DFT results

CaY<sub>2</sub>InN (No. 123) | r²SCAN | volume 23 Å³/atom